At the r2SCAN level, AlYbB4 [Cmmm, no. 65] shows a N_5d(E_F) of Yb in states/(eV·Yb atom) of 0.15, a N_4f(E_F) of Yb in states/(eV·Yb atom) of 1.11, a N_3p(E_F) of Al in states/(eV·Al atom) of 0.046 and a N_2p(E_F) of B in states/(eV·B atom) of 0.11.

According to r2SCAN, Ce5ON4 [Immm, no. 71] has a N_5d(E_F) of Ce in states/(eV·Ce atom) of 0.26, a N_4f(E_F) of Ce in states/(eV·Ce atom) of 1.00, a N_2p(E_F) of O in states/(eV·O atom) of 0.016 and a N_2p(E_F) of N in states/(eV·N atom) of 0.028.

At the r2SCAN level, Rh2Y3 [I4/mcm, no. 140] shows a N_4d(E_F) of Y in states/(eV·Y atom) of 0.64 and a N_4d(E_F) of Rh in states/(eV·Rh atom) of 0.21.

According to r2SCAN, Ni2Sr [C2/m, no. 12] has a N_4d(E_F) of Sr in states/(eV·Sr atom) of 0.15 and a N_3d(E_F) of Ni in states/(eV·Ni atom) of 0.81.

According to r2SCAN, Zn2CuSr [R-3m, no. 166] has a N_4d(E_F) of Sr in states/(eV·Sr atom) of 0.75, a N_3d(E_F) of Cu in states/(eV·Cu atom) of 0.082 and a N_3d(E_F) of Zn in states/(eV·Zn atom) of 0.009.

According to r2SCAN, Au2Ag3Y2 [Cmmm, no. 65] has a N_4d(E_F) of Y in states/(eV·Y atom) of 0.68, a N_4d(E_F) of Ag in states/(eV·Ag atom) of 0.041 and a N_5d(E_F) of Au in states/(eV·Au atom) of 0.049.

At the r2SCAN level, SnSc7S5 [Cmcm, no. 63] shows a N_3d(E_F) of Sc in states/(eV·Sc atom) of 1.16, a N_5s(E_F) of Sn in states/(eV·Sn atom) of 0.017, a N_5p(E_F) of Sn in states/(eV·Sn atom) of 0.28 and a N_3p(E_F) of S in states/(eV·S atom) of 0.068.

At the r2SCAN level, ZnAuRhZr [I-4m2, no. 119] shows a N_4d(E_F) of Zr in states/(eV·Zr atom) of 0.33, a N_4d(E_F) of Rh in states/(eV·Rh atom) of 0.19, a N_5d(E_F) of Au in states/(eV·Au atom) of 0.052 and a N_3d(E_F) of Zn in states/(eV·Zn atom) of 0.003.

According to r2SCAN, Sc2C [P-3m1, no. 164] has a N_3d(E_F) of Sc in states/(eV·Sc atom) of 0.54 and a N_2p(E_F) of C in states/(eV·C atom) of 0.048.

According to r2SCAN, Pt3ZrLa2Si4 [P-4m2, no. 115] has a N_5d(E_F) of La in states/(eV·La atom) of 0.41, a N_4f(E_F) of La in states/(eV·La atom) of 0.068, a N_4d(E_F) of Zr in states/(eV·Zr atom) of 0.76, a N_5d(E_F) of Pt in states/(eV·Pt atom) of 0.21 and a N_3p(E_F) of Si in states/(eV·Si atom) of 0.26.

According to r2SCAN, Mn4Ti5Hf [P4/mmm, no. 123] has a N_5d(E_F) of Hf in states/(eV·Hf atom) of 1.41, a N_3d(E_F) of Ti in states/(eV·Ti atom) of 0.77 and a N_3d(E_F) of Mn in states/(eV·Mn atom) of 0.91.

At the r2SCAN level, Au4RhMg2 [I4/mmm, no. 139] shows a N_4d(E_F) of Rh in states/(eV·Rh atom) of 0.53 and a N_5d(E_F) of Au in states/(eV·Au atom) of 0.071.

At the r2SCAN level, cubic perovskite YbCsF3 shows a N_5d(E_F) of Yb in states/(eV·Yb atom) of 0.001, a N_4f(E_F) of Yb in states/(eV·Yb atom) of 1.40 and a N_2p(E_F) of F in states/(eV·F atom) of 0.003.

According to r2SCAN, Zr2Hf2Mg [C2/c, no. 15] has a N_5d(E_F) of Hf in states/(eV·Hf atom) of 1.02 and a N_4d(E_F) of Zr in states/(eV·Zr atom) of 0.98.

According to r2SCAN, Ti2WIn [P4/mmm] has a N_3d(E_F) of Ti in states/(eV·Ti atom) of 0.79, a N_5d(E_F) of W in states/(eV·W atom) of 0.43, a N_5s(E_F) of In in states/(eV·In atom) of 0.008 and a N_5p(E_F) of In in states/(eV·In atom) of 0.24.

At the r2SCAN level, ScHfRu2 [Fm-3m] shows a N_3d(E_F) of Sc in states/(eV·Sc atom) of 0.31, a N_5d(E_F) of Hf in states/(eV·Hf atom) of 0.40 and a N_4d(E_F) of Ru in states/(eV·Ru atom) of 0.25.